[r2SCAN] Hf3AlN (Cmcm): phonon energy below which half of the resistivity at 77 K lies = 14 meV
[r2SCAN] ScCu9Sn2 (R-3m): interband ε2 (0.5 eV) = 118, interband ε2 (0.75 eV) = 77, interband ε2 (1 eV) = 79, interband ε2 (1.25 eV) = 43, interband ε2 (1.5 eV) = 27, interband ε2 (2 eV) = 19
[r2SCAN+rVV10 with HSE06 band edges] GaSb(110)/Xe(110): valence offset (film less substrate) = 3.77 eV, conduction offset (film less substrate) = -2.58 eV
[r2SCAN+rVV10] CsHfKSe3 (C2/c): energy above hull = 24 meV/atom, cohesive energy = 4.32 eV/atom, density = 4.77 g/cm³, formation energy with spin-orbit coupling = -1.571 eV/atom